Calculations on mobile electrons in delta-Mg(BH₄)₂ with r2SCAN + spin-orbit coupling yield a thermoelectric power at 600 K and a carrier density of 1e+18 cm⁻³ of -521 uV/K, a thermoelectric power at 600 K and a carrier density of 1e+19 cm⁻³ of -325 uV/K and a thermoelectric power at 600 K and a carrier density of 1e+20 cm⁻³ of -146 uV/K.